Calculated properties

- tetragonal AgAu$_{6}$Pt in I4/mmm: DFT-PBEsol volume of the conventional unit cell 266.4 Å³, number of formula units Z 2
- C7H3Br2N in C2/m: r²SCAN+rVV10 volume of the conventional unit cell (104 atoms) 1452 Å³
- tetragonal NiRuZn$_{2}$ in P4/mmm: DFT (r2SCAN) volume of the conventional unit cell 49.85 Å³, number of formula units Z 1, volume per atom 12.46 Å³
- monoclinic Au$_{2}$CeRb$_{2}$Se$_{4}$ in C2/m: r²SCAN+rVV10 volume of the conventional unit cell 495.5 Å³, number of formula units Z 2
- trigonal La$_{2}$LuO$_{6}$Y in P3m1: SevenNet-0 (machine-learned potential) volume of the conventional unit cell 150.2 Å³, number of formula units Z 1, volume per atom 15.02 Å³
- cubic K$_{2}$Se$_{3}$Te in P2$_{1}$3: r²SCAN+rVV10 volume of the conventional unit cell 803.8 Å³, number of formula units Z 4
- CaPbTe2 in P4/mmm: DFT-PBEsol volume of the conventional unit cell 130.0 Å³, number of formula units Z 1, volume per atom 32.50 Å³
- L12-ordered Au$_{3}$Cu: DFT (r2SCAN) volume of the conventional unit cell (4 atoms) 64.53 Å³, volume per atom 16.13 Å³
- monoclinic CrRh$_{4}$Ru in C2/m: DFT (r2SCAN) volume of the conventional unit cell 163.4 Å³, number of atoms in the cell 12
- monoclinic Ba$_{2}$Si$_{4}$Zn$_{3}$ in C2/m: DFT (r2SCAN) volume of the conventional unit cell 774.4 Å³, number of atoms in the cell 36, volume per atom 21.51 Å³
- monoclinic AsSb$_{3}$Se$_{2}$Y$_{6}$ in C2: DFT-PBEsol volume of the conventional unit cell (24 atoms) 623.6 Å³
- rhombohedral MgO$_{6}$Si$_{2}$Sn in R3: r²SCAN+D3(BJ) volume of the conventional unit cell (hexagonal axes, Z = 3) 382.3 Å³
- Sc2MgZn in P4/mmm: PET-MAD-S 1.6 (machine-learned potential) volume of the conventional unit cell 83.14 Å³, number of atoms in the cell 4
- wurtzite SZn in P6$_{3}$mc: DFT (r2SCAN) volume of the conventional unit cell 78.27 Å³, number of atoms in the cell 4
- rhombohedral F$_{7}$Li$_{3}$Mn in R3m: PBE+U volume of the conventional unit cell (hexagonal axes, 33 atoms) 433.6 Å³
- monoclinic AgAuK$_{2}$P$_{2}$Rb$_{2}$ in Pm: hybrid DFT (HSE06) volume of the conventional unit cell (16 atoms) 483.1 Å³, volume per atom 30.19 Å³
- BeAl2SiN4 in I-42m: DFT (r2SCAN) volume of the conventional unit cell 150.4 Å³, number of atoms in the cell 16
- orthorhombic Na$_{2}$NpO$_{4}$ in Cmmm: DFT (r2SCAN) volume of the conventional unit cell 222.9 Å³, number of formula units Z 2, volume per atom 15.92 Å³
- cubic GeTe: DFT-PBE volume of the conventional unit cell (Z = 4) 217.5 Å³
- orthorhombic AlInN$_{6}$Sc$_{4}$ in Cmmm: hybrid DFT (HSE06) volume of the conventional unit cell 265.9 Å³, number of atoms in the cell 24
- TmMnSi in Pnma: DFT (r2SCAN) volume of the conventional unit cell 219.4 Å³, number of formula units Z 4
- orthorhombic CaCd$_{2}$MnTe$_{4}$ in Pmn2$_{1}$: r²SCAN+rVV10 volume of the conventional unit cell (Z = 2) 573.3 Å³
- tetragonal AlCuTi$_{2}$ in P4/mmm: MACE-MPA-0 (machine-learned potential) volume of the conventional unit cell 60.51 Å³, number of formula units Z 1, volume per atom 15.13 Å³
- trigonal AsO$_{6}$SrV in P312: DFT (r2SCAN) volume of the conventional unit cell 114.4 Å³, number of atoms in the cell 9, volume per atom 12.72 Å³
- trigonal BeS$_{2}$Zn in P3m1: vdW-DF3-opt2 volume of the conventional unit cell 67.76 Å³, number of atoms in the cell 4, volume per atom 16.94 Å³
- hexagonal As$_{5}$PTa$_{6}$ in P$\bar{6}$2m: WC volume of the conventional unit cell (Z = 1) 202.9 Å³
- cubic Br$_{6}$Cs$_{2}$Po in Fm$\bar{3}$m: PET-MAD-S 1.6 (machine-learned potential) volume of the conventional unit cell (36 atoms) 1370 Å³
- monoclinic GeSi in Cm: DFT-PBEsol volume of the conventional unit cell 514.8 Å³, number of atoms in the cell 24, volume per atom 21.45 Å³
- orthorhombic NbO$_{8}$Ti$_{2}$W in C222: MACE-MPA-0 (machine-learned potential) (remark: doubtful: it relaxed to a cell whose proportions differ from the given one's by over 8%) volume of the conventional unit cell (24 atoms) 305.0 Å³
- trigonal S$_{5}$TeTi$_{3}$ in P31m: vdW-DF-cx volume of the conventional unit cell (9 atoms) 183.8 Å³
- Y2ScAlO6 in R-3: MACE-MPA-0 (machine-learned potential) volume of the conventional unit cell (hexagonal axes, 30 atoms) 350.7 Å³
- tetragonal La$_{2}$OY$_{2}$ in P4/mmm: MACE-MPA-0 (machine-learned potential) volume of the conventional unit cell 136.3 Å³, number of formula units Z 1, volume per atom 27.27 Å³